First-principles data

[DFT (LDA)] NaPd [Fd-3m, No. 227]: average volume per atom = 16.6 Å3/atom
[DFT-PBE] diopside (CaMgSi2O6): formation energy from the elements = -2.91 eV atom⁻¹; vs experiment: formation enthalpy = -3206.2 kJ/mol (diopside, 298 K)
[DFT (r2SCAN)] Pd4As [P-421c, No. 114]: formation energy from the elements = -0.30 eV atom⁻¹
[r2SCAN+D4] CH3PCl3 [P1, No. 1]: formation energy from the elements = -0.54 eV atom⁻¹